First-principles data

CuKS4Y2 in Cmcm, orthorhombic | HSE06 hybrid DFT | computed VBM–CBM gap 1.90 eV
Na3Pd4Tl2 in Immm, orthorhombic | r2SCAN meta-GGA | crystal density 7.26 g/cm^3 | formation energy ΔE_cp relative to the most competing phases 10 meV atom⁻¹ | density of states at the Fermi energy 0.34 per eV per atom